Simulation summary

Compound	Space group	Functional	Result
Ca8Pd2Sn	No. 12	r2SCAN meta-GGA	C46 0.2 GPa
RhTi2V	No. 123	r2SCAN meta-GGA	C11 219 GPa; C12 131 GPa; C13 115 GPa; C33 268 GPa; C44 81.9 GPa; C66 75.2 GPa
Bi2CrMnO6	No. 1	r2SCAN+U	C44 66.5 GPa; C55 61.9 GPa; C66 73.5 GPa; C14 -22.3 GPa; C15 -5.5 GPa; C16 7.1 GPa
Cu2TiSe3	P21/m	r2SCAN+rVV10	C44 29.0 GPa; C55 20.3 GPa; C66 14.8 GPa; C15 5.6 GPa; C25 10.1 GPa; C35 22.8 GPa
Ca4Ga2N	No. 141	r2SCAN meta-GGA	C11 102 GPa; C12 28.8 GPa; C13 27.9 GPa; C33 75.8 GPa; C44 35.7 GPa; C66 42.8 GPa
I6InRb2Y	No. 146	r2SCAN+rVV10	C15 0.0 GPa
Ni5Si	No. 189	r2SCAN meta-GGA	C11 365 GPa; C12 201 GPa; C13 142 GPa; C33 396 GPa; C44 57.4 GPa
In15Sc4Y	No. 123	r2SCAN meta-GGA	C11 101 GPa; C12 43.9 GPa; C13 44.8 GPa; C33 102 GPa; C44 23.5 GPa; C66 22.6 GPa
F4V	No. 65	r2SCAN+U+rVV10	C11 23.8 GPa; C12 16.8 GPa; C13 9.9 GPa; C22 19.6 GPa; C23 15.5 GPa; C33 207 GPa
InMnS5Sn2	No. 4	r2SCAN+rVV10	C46 0.0 GPa
PtZnSn	F-43m	r2SCAN meta-GGA	C11 148 GPa; C12 110 GPa; C44 31.0 GPa
Zn4(C2O4)(PO4)2·2H2O	P21/c	r2SCAN+rVV10	C44 27.2 GPa; C55 24.3 GPa; C66 40.4 GPa; C15 -1.0 GPa; C25 5.3 GPa; C35 -15.4 GPa
La8NS3Se4	No. 166	r2SCAN+rVV10	C11 138 GPa; C12 45.0 GPa; C13 63.4 GPa; C33 122 GPa; C44 64.4 GPa; C14 -27.1 GPa
RuRh3Al4	Pmmm	r2SCAN meta-GGA	C44 134 GPa; C55 127 GPa; C66 128 GPa
CuF4K2	No. 64	r2SCAN meta-GGA	C11 95.0 GPa; C12 29.9 GPa; C13 29.9 GPa; C22 62.9 GPa; C23 27.0 GPa; C33 62.8 GPa
CoCuO7P2	No. 1	r2SCAN+U	C11 160 GPa; C12 115 GPa; C13 80.8 GPa; C22 193 GPa; C23 130 GPa; C33 156 GPa